DFT results

CaLaPd4Al2 in P-6m2
functional: r2SCAN
remark: metallic, and in good metals electrons carry most of the heat
Pugh's ductility index (B/G): 2.56
longitudinal elastic wave velocity (vl): 4.09 km/s
vt: 2.07 km/s
Debye-averaged speed of sound: 2.32 km/s
Debye characteristic temperature: 254 K
minimum lattice thermal conductivity: 0.62 W/m·K

Ca3Ag4Al4 in I-43m
functional: r2SCAN
remark: metallic, and in good metals electrons carry most of the heat
Pugh's ductility index (B/G): 3.56
longitudinal elastic wave velocity (vl): 4.38 km/s
vt: 1.98 km/s
Debye-averaged speed of sound: 2.23 km/s
Debye characteristic temperature: 235 K
minimum lattice thermal conductivity: 0.58 W/m·K

kutnohorite CaMn(CO3)2
functional: r2SCAN+U
Pugh's ductility index (B/G): 2.48
longitudinal elastic wave velocity (vl): 6.82 km/s
vt: 3.49 km/s
Debye-averaged speed of sound: 3.91 km/s
Debye characteristic temperature: 520 K
minimum lattice thermal conductivity: 1.5 W/m·K

La2Ti3O9 in P-1
functional: r2SCAN
Pugh's ductility index (B/G): 3.35
longitudinal elastic wave velocity (vl): 6.02 km/s
vt: 2.78 km/s
Debye-averaged speed of sound: 3.13 km/s
Debye characteristic temperature: 394 K
minimum lattice thermal conductivity: 1.2 W/m·K

Y2Rh3CuGe4 in P-4m2
functional: r2SCAN
remark: metallic, and in good metals electrons carry most of the heat
Pugh's ductility index (B/G): 4.55
longitudinal elastic wave velocity (vl): 4.74 km/s
vt: 1.95 km/s
Debye-averaged speed of sound: 2.21 km/s
Debye characteristic temperature: 254 K
minimum lattice thermal conductivity: 0.71 W/m·K

CoTa3S6 in P6322
functional: r2SCAN
remark: metallic, and in good metals electrons carry most of the heat
Pugh's ductility index (B/G): 1.38
longitudinal elastic wave velocity (vl): 4.86 km/s
vt: 2.95 km/s
Debye-averaged speed of sound: 3.26 km/s
Debye characteristic temperature: 375 K
minimum lattice thermal conductivity: 0.89 W/m·K

Zr2Pt2AlBi in I-42d
functional: r2SCAN
Pugh's ductility index (B/G): 2.18
longitudinal elastic wave velocity (vl): 4.56 km/s
vt: 2.44 km/s
Debye-averaged speed of sound: 2.72 km/s
Debye characteristic temperature: 291 K
minimum lattice thermal conductivity: 0.68 W/m·K

YScCu2Ge2 in P-3m1
functional: r2SCAN
remark: metallic, and in good metals electrons carry most of the heat
Pugh's ductility index (B/G): 1.61
longitudinal elastic wave velocity (vl): 5.40 km/s
vt: 3.15 km/s
Debye-averaged speed of sound: 3.49 km/s
Debye characteristic temperature: 399 K
minimum lattice thermal conductivity: 0.96 W/m·K

Na2S2O6·2H2O in Pnma
functional: r2SCAN
Pugh's ductility index (B/G): 1.65
longitudinal elastic wave velocity (vl): 4.62 km/s
vt: 2.67 km/s
Debye-averaged speed of sound: 2.97 km/s
Debye characteristic temperature: 394 K
minimum lattice thermal conductivity: 1.1 W/m·K

K2Mo9S11 in R-3c
functional: r2SCAN
remark: metallic, and in good metals electrons carry most of the heat
Pugh's ductility index (B/G): 3.45
longitudinal elastic wave velocity (vl): 3.91 km/s
vt: 1.79 km/s
Debye-averaged speed of sound: 2.02 km/s
Debye characteristic temperature: 219 K
minimum lattice thermal conductivity: 0.55 W/m·K

NbCr in Pm-3m
functional: r2SCAN
remark: metallic, and in good metals electrons carry most of the heat
Pugh's ductility index (B/G): 3.16
longitudinal elastic wave velocity (vl): 5.63 km/s
vt: 2.65 km/s
Debye-averaged speed of sound: 2.99 km/s
Debye characteristic temperature: 361 K
minimum lattice thermal conductivity: 1.0 W/m·K

Cs2RbYF6 in Fm-3m
functional: r2SCAN
Pugh's ductility index (B/G): 2.71
longitudinal elastic wave velocity (vl): 3.42 km/s
vt: 1.70 km/s
Debye-averaged speed of sound: 1.91 km/s
Debye characteristic temperature: 201 K
minimum lattice thermal conductivity: 0.48 W/m·K